Zr2NbSe2Te4 (P3m1) was studied in rev-vdW-DF2, where its calculated electronic band gap equals 0.0 eV.
Within HSE, LiCa2ICl3F (P-1) is found to have a calculated electronic band gap of 6.1 eV.
Within r²SCAN, Y3Ni6Zn5 (Immm) is found to have a calculated electronic band gap of 0.0 eV.
Within HSE, Cu2InAlTe4 (I-42m) is found to have a calculated electronic band gap of 1.2 eV.
Ta4Ru3Co (I4/mmm) was studied in OFR2, where its calculated electronic band gap equals 0.0 eV.
KrF2 (krypton difluoride) (I4/mmm) (under 4 GPa pressure) was studied in PBEsol+D3(BJ), where its calculated electronic band gap equals 2.6 eV.
Within GW (G0W0@r2SCAN), luzonite-type Ga0.75Al0.25As is found to have a calculated electronic band gap of 1.8 eV. Experiment gives Ga0.75Al0.25As (alloy, F-43m) a band gap of 1.81 eV (film, 300 K, direct, reflectivity).
A (111) film of VPd3 (thickness ~11 Å, Pt replacing the outermost Pd atoms) was studied in optB88-vdW, where its calculated electronic band gap equals 0.0 eV.
Within LDA, Pd3NiAu2 (P4/mmm) is found to have a calculated electronic band gap of 0.0 eV.
Sc2S (P4/nmm) (+0.75% (100) biaxial strain) was studied in GGA-PBEsol, where its calculated electronic band gap equals 0.0 eV.
MgZn4S4Se (R3m) (+3% (0001) biaxial strain) was studied in SOGGA, where its calculated electronic band gap equals 1.6 eV.
Within r²SCAN, Mg3Ir2In2 (R-3m) is found to have a calculated electronic band gap of 0.0 eV.